Simulation summary

Crystal; Symmetry; Functional; Result
rhombohedral La-Rh-Zn compound La2Rh3Zn; R-3m, rhombohedral; PET-MAD-S 1.6 (machine-learned potential); "conventional cell volume (hexagonal axes) 340.4 Å³; number of atoms in the cell 18; volume per atom 18.91 Å³"
triclinic Fe3Cr2Ti(PO4)6; P1, triclinic; r²SCAN+U; "unit-cell volume 431.3 Å³; number of formula units Z 1"
fluorite-type CuAl2; -; PET-OMAD-S (machine-learned potential); "cell volume V 188.0 Å³; number of atoms in the cell 12"
tetragonal lanthanum yttrium tin oxide La2Y2Sn2O; I4/mmm, tetragonal; SevenNet-l3i5 (machine-learned potential); "conventional cell volume 377.6 Å³; number of atoms in the cell 14"